First-principles data

Q: What does HSE06 give for a C dopant on a N site (C$_{N}$) in monoclinic ordered In$_{0.25}$Al$_{0.75}$N (Cm) (site 2a at 0.69 0 0.69)?
A: The (0/+) thermodynamic transition level above the valence band edge is 0.25 eV, the (0/+) thermodynamic transition level below the conduction band edge is 3.26 eV, the (-/0) thermodynamic transition level above the valence band edge is 1.09 eV and the (-/0) thermodynamic transition level below the conduction band edge is 2.42 eV.

Task: estimate the r2SCAN with HSE06 band edges result for a Sm dopant on a Ba site (Sm$_{Ba}$) in beta-Ba$_{2}$TiO$_{4}$ (site 4e at 0.03 -0.0 0.3) (remark: 4f levels left out).
Answer: (0/+) thermodynamic transition level above the valence band edge 4.58 eV and (0/+) thermodynamic transition level below the conduction band edge 1.16 eV

Task: estimate the HSE06 result for a Zn self-interstitial (Zn$_{i}$) in monoclinic ordered Mg$_{0.125}$Zn$_{0.875}$O (Cm) (remark: further charges may be stable).
Answer: (+/2+) thermodynamic transition level above the valence band edge 2.64 eV, (+/2+) thermodynamic transition level below the conduction band edge 0.18 eV, (0/+) thermodynamic transition level above the valence band edge 2.77 eV and (0/+) thermodynamic transition level below the conduction band edge 0.04 eV

Q: What does HSE06 give for a N dopant on an O site (N$_{O}$) in triclinic Ag$_{2}$CuAsO$_{4}$ (P1) (site 1a at 0.09 0.26 0.26)?
A: The (-/0) thermodynamic transition level above the valence band edge is 0.82 eV and the (-/0) thermodynamic transition level below the conduction band edge is 0.28 eV.

Task: estimate the HSE06 result for a Si vacancy defect (Vac$_{Si}$) in 24R-SiC (R3m) (site 3a at 0 0 0.71).
Answer: (+/2+) thermodynamic transition level above the valence band edge 1.39 eV, (+/2+) thermodynamic transition level below the conduction band edge 1.22 eV, (2-/-) thermodynamic transition level above the valence band edge 2.51 eV and (2-/-) thermodynamic transition level below the conduction band edge 0.10 eV

Q: What does HSE06 give for Zr on Y's site in amorphous Y2O3 (mean over sites) (remark: this method failed its lab check; a learned potential made the glass)?
A: The (0/+) thermodynamic transition level above the valence band edge is 4.83 eV, the (0/+) thermodynamic transition level below the conduction band edge is 0.37 eV, the (-/0) thermodynamic transition level above the valence band edge is 4.71 eV and the (-/0) thermodynamic transition level below the conduction band edge is 0.49 eV.

Task: estimate the HSE06 result for a Ca vacancy defect (Vac$_{Ca}$) in monoclinic Ca$_{2}$Ti$_{3}$O$_{8}$ (C2/m) (remark: further charges may be stable).
Answer: (3+/4+) thermodynamic transition level above the valence band edge 0.74 eV, (3+/4+) thermodynamic transition level below the conduction band edge 3.67 eV, (2+/3+) thermodynamic transition level above the valence band edge 1.50 eV, (2+/3+) thermodynamic transition level below the conduction band edge 2.91 eV, (2-/2+) thermodynamic transition level above the valence band edge 1.54 eV and (2-/2+) thermodynamic transition level below the conduction band edge 2.88 eV

Task: estimate the r2SCAN with HSE06 band edges result for antisite Hg on the Ag sublattice (Hg$_{Ag}$) in tetragonal AgCuHgSiS$_{4}$ (I$\bar{4}$).
Answer: (0/+) thermodynamic transition level above the valence band edge 1.45 eV and (0/+) thermodynamic transition level below the conduction band edge 0.01 eV

Q: What does HSE06 give for Cr on Mg's site in MgZn7Se8 (F-43m)?
A: The (0/+) thermodynamic transition level above the valence band edge is 0.57 eV, the (0/+) thermodynamic transition level below the conduction band edge is 1.92 eV, the (-/0) thermodynamic transition level above the valence band edge is 2.30 eV and the (-/0) thermodynamic transition level below the conduction band edge is 0.19 eV.

Q: What does DD-RSH-CAM give for a B dopant on a Zr site (B$_{Zr}$) in ordered Hf$_{0.5}$Zr$_{0.5}$O$_{2}$ (P2$_{1}$)?
A: The (2+/3+) thermodynamic transition level above the valence band edge is 1.97 eV and the (2+/3+) thermodynamic transition level below the conduction band edge is 4.77 eV.

Task: estimate the HSE06 result for an Er dopant on a Ba site (Er$_{Ba}$) in monoclinic BaAlNbO$_{5}$ (C2/c) (remark: further charges may be stable; 4f levels left out).
Answer: (0/+) thermodynamic transition level above the valence band edge 3.99 eV and (0/+) thermodynamic transition level below the conduction band edge 0.49 eV

Q: What does HSE06 give for a N–Si defect pair (N$_{O}$–Si$_{Hf}$) in m-HfO$_{2}$?
A: The (2+/3+) thermodynamic transition level above the valence band edge is 2.14 eV, the (2+/3+) thermodynamic transition level below the conduction band edge is 3.54 eV, the (-/2+) thermodynamic transition level above the valence band edge is 2.17 eV and the (-/2+) thermodynamic transition level below the conduction band edge is 3.52 eV.